Calculated properties

SnCr₂MgSe₆ [R3] by DFT (r2SCAN) -> VB effective density of states at room temperature 1.2e+20 cm^-3, ΔE to next VB (same spin) 0.00 eV, separation of the valence-band edges of the two spin channels 0.11 eV
MgCuSi₄O₁₀ [P4/ncc] by DFT (r2SCAN) -> VB effective density of states at room temperature 1.9e+20 cm^-3, ΔE to next VB (same spin) 0.00 eV, separation of the valence-band edges of the two spin channels 0.66 eV